Computed values

Ni2AuInBi (space group P3m1, No. 156) | SevenNet-0 (machine-learned potential) | cell volume (5 atoms): 94.32 Å³